NpMn2Ge2 (I4/mmm); DFT (PBEsol) (remark: not the ground state); formation energy: -0.1 eV per atom
Hf2Ir5Si3 (Cmc21); r2SCAN meta-GGA; plasma frequency: 2.11 eV; rms Fermi velocity: 2.89 ×10⁵ m/s; resistivity times mean free path: 33.9 ×10⁻¹⁶ Ω m²; lowest plasma frequency: 1.32 eV; highest plasma frequency: 2.49 eV; resistivity times mean free path along best axis: 23.6 ×10⁻¹⁶ Ω m²
PtxPo1−xS2 (x = 0.743) (P-3m1), random mixed crystal; r2SCAN+rVV10; mixing energy: 56.4 meV/atom; interaction parameter: 0.885 eV per shared site; density: 6.93 g/cm³; volume above Vegard's law: 2.6 %
ordered Hf0.75Zr0.25O2 (P2/m); PET-OMat-S (machine-learned potential); shear modulus (Hill average): 96.16 GPa; Young's modulus (Hill average): 249.8 GPa; Poisson's ratio (Hill average): 0.299; longitudinal speed of sound in a polycrystal: 6.408 km/s; transverse speed of sound in a polycrystal: 3.432 km/s; elastic Debye temperature: 487.9 K
Sr2Pd4CuSn3 (P-4m2); r2SCAN meta-GGA; plasma frequency: 4.76 eV; rms Fermi velocity: 6.44 ×10⁵ m/s; resistivity times mean free path: 14.3 ×10⁻¹⁶ Ω m²; lowest plasma frequency: 3.55 eV; highest plasma frequency: 5.27 eV; resistivity times mean free path along best axis: 11.6 ×10⁻¹⁶ Ω m²
V4SeS3Te4 (Cm); r2SCAN+D3(BJ); magnetic moment: 0.4 μB per atom
Sc5Ni4Si6 (Immm); r2SCAN meta-GGA; formation energy: -0.9 eV per atom
Ga10Si2O19 (Cmc21); HSE06 hybrid DFT; formation energy: -2.1 eV per atom
TiNi2In (Fm-3m); r2SCAN meta-GGA (remark: without LO-TO splitting); highest zone-center phonon: 226 cm⁻¹
La6CuW2O13Cl5 (P-1); r2SCAN+rVV10; formation energy: -3.1 eV per atom
Cd2ZnSSe2 (P3m1); r2SCAN+D4; volume: 25 Å³ per atom
NaYRuH6 (F-43m), Ru-on-Y antisite, in the growth that favours it most; r2SCAN with HSE06 band edges (remark: further charges may be stable); formation energy with Fermi level in mid gap: 7.00 eV